Simulation summary

## AgCuCdSnSe4 (I-4)
HSE06 hybrid DFT results
calculated bandgap energy: 0.61 eV

## orthorhombic ordered Ba<sub>1.5</sub>Sr<sub>1.5</sub>Pd<sub>2</sub> (Amm2)
r2SCAN meta-GGA results
imaginary dielectric function ε<sub>2</sub> (interband only) at 3 eV: 8.0
imaginary dielectric function ε<sub>2</sub> (interband only) at 5 eV: 3.0

## chalcopyrite ZnSnN<sub>2</sub>, negative charge carriers (e⁻)
r²SCAN with spin–orbit coupling results
remark: The undoped crystal's own electrons and holes change the coefficient by 10 μV/K or more up to 10¹⁸ per cm³ at 600 K and up to 10¹⁸ at 900 K, and the second set's often at heavier doping and lower temperature too. Those values hang on the gap, and on giving electrons and holes the same relaxation time. r2SCAN usually makes a gap too narrow. HSE06 gives these bands a gap of 1.18 eV
maximum power factor divided by relaxation time at room temperature: 0.86 ×10¹⁰ W/(m K² s)
maximum power factor divided by relaxation time at 600 K: 2.5 ×10¹⁰ W/(m K² s)
maximum power factor divided by relaxation time at 900 K: 4.8 ×10¹⁰ W/(m K² s)

## Mg7AuC12 (P1), middle pair
r²SCAN+rVV10 results
remark: doubtful
calculated largest E<sub>g</sub> near the Fermi energy: 0.493 eV

## orthorhombic CSi<sub>4</sub> (Imm2)
r2SCAN meta-GGA results
calculated bandgap energy: 0.00 eV
lab value: Si0.8C0.2 (alloy, amorphous): band gap = 2.0 eV (film, plasma-deposited from SiH4 and C2H4)

## Pd8PtSb2 (Immm)
r2SCAN meta-GGA results
first-neighbor distance r(Pd–Sb): 2.68 Å
first-neighbor distance r(Pd–Pt): 2.74 Å

## tetragonal PbTiO<sub>3</sub> (P4mm)
r2SCAN meta-GGA results
remark: signs depend on the cell's orientation
Pockels coefficient r<sub>51</sub>: 15.4 pm/V
Pockels coefficient r<sub>13</sub>: 7.83 pm/V
Pockels coefficient r<sub>33</sub>: 2.78 pm/V

## YMnGa4 (Pmma)
r2SCAN meta-GGA results
4p-projected electron count per Ga site in the occupied bands: 2.1
centre of gravity of the occupied Ga 4p states with respect to the Fermi energy: -3.54 eV

## tetragonal LaIrAl<sub>5</sub> (P4/mmm)
vdW-DF results
density of electronic states g(E) within roughly 0.2 eV on either side of the Fermi level: 0.288 states/eV per atom

## trigonal SrCd<sub>2</sub>P<sub>2</sub> (P-3m1)
r2SCAN meta-GGA results
crystallographic density D<sub>x</sub>: 5.18 g/cm3
energy relative to competing phases: -92 meV/atom
crystal binding energy relative to isolated atoms: 2.89 eV/atom

## trigonal PdIn<sub>2</sub>GeTe<sub>5</sub> (P3m1)
r²SCAN+rVV10 results
crystallographic density D<sub>x</sub>: 7.13 g/cm3
energy relative to competing phases: 98 meV/atom
crystal binding energy relative to isolated atoms: 3.19 eV/atom
D(E<sub>F</sub>): 0.53 per eV per atom

## orthorhombic Zn<sub>2</sub>TaN<sub>3</sub> (Cmc2<sub>1</sub>), vacant nitrogen site (Va<sub>N</sub>), site 8b at 0.16 0.17 0.38
r²SCAN with HSE06 band edges results
(2+/3+) level relative to the valence band maximum: 0.19 eV
(2+/3+) level's depth below the conduction band minimum: 3.31 eV
(+/2+) level relative to the valence band maximum: 0.73 eV
(+/2+) level's depth below the conduction band minimum: 2.76 eV
(0/+) level relative to the valence band maximum: 2.49 eV
(0/+) level's depth below the conduction band minimum: 1.01 eV